DFT results

Calculations on wurtzite cadmium oxide [P6_3mc] with PBE+D3 yield a unit cell volume of 66.61 Å³ and a number of formula units Z of 2.

With r2SCAN+rVV10, we obtain for NbFePb2O6 [P4/mmm] a unit cell volume (10 atoms) of 127.3 Å³.

Calculations on ZnCu6Ti [C2/m] with r2SCAN+rVV10 yield a unit cell volume of 193.8 Å³, a number of formula units Z of 2 and a volume per atom of 12.11 Å³.

With DFT-r2SCAN, we obtain for AlZn4 [R-3m] a unit cell volume (hexagonal axes) of 220.5 Å³, a number of formula units Z of 3 and a volume per atom of 14.70 Å³.

Calculations on Na3LiNp2Te6 [C2/m] with r2SCAN+rVV10 yield a unit cell volume of 743.3 Å³, a number of formula units Z of 2 and a volume per atom of 30.97 Å³.

Calculations on VCu4Cl6F [Cm] with r2SCAN+U yield a unit cell volume of 1015 Å³ and a number of atoms in the cell of 48.

Calculations on Mg3HgSTe3 [P3m1] with DFT-PBEsol yield a unit cell volume of 246.0 Å³ and a number of formula units Z of 1.

Calculations on Zn2AuLa3 [P4/mmm] with DFT-r2SCAN yield a unit cell volume (6 atoms) of 159.4 Å³ and a volume per atom of 26.57 Å³.